Calculated properties

r2SCAN+rVV10 run on SrY2Se4 in Cmcm, at 300 K finished: frequency below which phonons contribute 50% of κ_L in 100 nm grains = 66 1/cm, frequency below which phonons contribute 90% of κ_L in 100 nm grains = 176 1/cm
r2SCAN+rVV10 run on Sr2C3 in C2/m, (11-1) surface finished: surface ionization energy = 2.69 eV
r2SCAN run on ScAg8Zn2 in C2/m finished: bare Drude plasma energy = 4.76 eV, lowest of the three principal unscreened plasma energies = 4.31 eV, first (lowest) plasmon energy = 8.77 eV, plasmonic figure of merit −ε′/ε″ at 633 nm = 0.81, total solar absorptance of an opaque surface = 28 %, visible transmittance T_vis at a film thickness of 10 nm = 22 %
HSE06 run on Tl2SeBr6 in #87 finished: calculated min. direct gap = 2.62 eV, bandgap calculated with spin–orbit coupling (SOC) = 2.26 eV, calculated lowest direct bandgap including spin-orbit interaction = 2.52 eV
PET-MAD-S 1.6 (machine-learned potential) run on Rh2IrRuCa4N4 in #69 finished: modulus of rigidity (Hill average) = 54.55 GPa, modulus of elasticity (Hill average) = 141.2 GPa, maximum phonon frequency at Γ (simulation cell) = 852.0 1/cm, alloy formation enthalpy from the Pmmm parent compounds Ca2IrRhN2 and Ca2RuRhN2 = -8.776 meV per atom, Poisson's ratio (Hill) = 0.294, v_L (polycrystal) = 5.460 km s⁻¹
r2SCAN run on CaLaPd5As2 in P4/mmm finished: B_0 = 106 GPa
r2SCAN run on Mn3Th2LaC6 in #38, (102) surface finished: specific surface energy = 1.56 J m-2
PBEsol run on Sn6Ge5Si in #156 finished: density of electronic states g(E) within roughly 0.4 eV on either side of the Fermi level = 0.194 states/eV per atom
vdW-DF-C09 run on HgLi2SiS3Se in #9 finished: calculated energy band gap = 1.67 eV
HSE06 run on Y2ZrO5 in Pnma finished: calculated min. direct gap = 4.61 eV
r2SCAN+rVV10 run on C7H7N3 in #29 finished: average Bader charge of C = 0.27 e, average Bader charge of H = 0.28 e, average Bader charge of N = -1.29 e
r2SCAN run on Sr2RhZn2 in C2/m finished: wavelength of the reflectance dip = 700 nm, reflectance at the dip = 52 %